chalcopyrite SnBeP₂ (temperature: 300, bands: hse06, carriers: holes, doping: 19) was studied in AMSET (r2SCAN's bands fitted to HSE06's, with spin-orbit coupling), where its μ_p at 300 K from AMSET equals 307 cm² V⁻¹ s⁻¹, its hole drift mobility along the second-best axis at T = 300 K from AMSET equals 315 cm² V⁻¹ s⁻¹, its ratio of POP to total scattering rate for holes in the pristine crystal at T = 300 K equals 91 %, its polar optical phonon scattering rate of holes in the pure crystal at 300 K equals 13.0 per ps, its hole drift mobility μ computed using AMSET at a carrier density of 10¹⁹ cm⁻³ and 300 K equals 144 cm² V⁻¹ s⁻¹ and its p-type conductivity at p = 10¹⁹ cm⁻³ and 300 K (AMSET) equals 231 S/cm.